Formula; Space group; Functional; Remark; Total magnetic moment [μB per formula unit]
ZrGe2O6; No. 5; r2SCAN; -; 0.00
CdTl2I2Cl2; No. 139; r2SCAN; -; 0.00
KLiSi2O5; P21; r²SCAN+rVV10; -; 0.00
potassium sodium zinc antimonide K2Na2ZnSb2; No. 166; r²SCAN+rVV10; -; 0.00
FeLi3O2F2; No. 13; r²SCAN+U; -; 0.00
Hf2FeRh; P4/mmm; r2SCAN; -; 0.00
CsNaPbF6; P312; r²SCAN+rVV10; -; 0.00
yttrium niobium carbide YNb2C3; No. 194; r2SCAN; -; 0.00
Ti2FeNiIr2Al2; P-4m2; r2SCAN; -; 0.00
zirconium niobium oxide ZrNb2O7; No. 19; r²SCAN+rVV10; -; 0.00
Ba-Zr-Ni compound BaZrNi10; No. 191; PBEsol; another spin order may be lower; 3.09
barium tin tungsten oxide Ba4SnW2O12; No. 166; PBEsol; -; 0.00
yttrium copper selenide YCuSe2; No. 12; HSE06; -; 0.00
Ba2CuSbO6; Fm-3m; r²SCAN+U; -; 0.00
POBr9; P-1; r²SCAN+D4; -; 0.00
TmAg2B2C; I4/mmm; PBE; another spin order may be lower; 1.36
Cs3BP2; No. 15; r2SCAN; -; 0.00
Ca3ZnCrO6; R-3c; PBE+U; -; 0.00
FeCo2Pt; P4/mmm; HSE06; -; 8.17
HgCuLiSiS4; No. 82; HSE06; -; 0.00
cesium platinum phosphide Cs2PtP2; No. 63; r2SCAN; -; 0.00
RbSn3Sb3; P3m1; HSE06; -; 0.00
VSBr3; No. 13; r²SCAN+U+rVV10; -; 0.00
potassium yttrium cobalt oxide KYCoO3; No. 44; BLYP; another spin order may be lower; 1.00